{"formula": "AlGaN₂", "sg": "P3m1", "xc": "optB88-vdW", "volume of the unit cell [Å³]": 44.96, "number of atoms in the cell": 4, "volume per atom [Å³]": 11.24}
{"formula": "BTeZr₂", "sg": "P6₃/mmc", "xc": "HSE06 hybrid DFT", "unit cell volume [Å³]": 152.6, "number of formula units Z": 2}
{"formula": "Ti2TeSe", "sg": "P-6m2", "xc": "BEEF-vdW", "conventional cell volume [Å³]": 77.50, "number of formula units Z": 1, "volume per atom [Å³]": 19.38}
{"formula": "scandium orthoaluminate (ScAlO₃)", "sg": "R3c", "xc": "GGA-PBEsol", "cell volume (hexagonal axes, 30 atoms) [Å³]": 292.1, "volume per atom [Å³]": 9.736}
{"formula": "BaAuInSn2", "sg": "Imm2", "xc": "r2SCAN meta-GGA", "cell volume [Å³]": 283.7, "number of atoms in the cell": 10}
{"formula": "K2PdCd2Cl8", "sg": "C2/m", "xc": "HSE06 hybrid DFT", "unit cell volume (Z = 2) [Å³]": 698.6}
{"formula": "AlO₈ScTa₂", "sg": "P2/m", "xc": "GGA-PBEsol", "cell volume V (12 atoms) [Å³]": 132.8, "volume per atom [Å³]": 11.07}
{"formula": "LaYZr2O7", "sg": "Imma", "xc": "r2SCAN meta-GGA", "unit cell volume [Å³]": 605.5, "number of atoms in the cell": 44}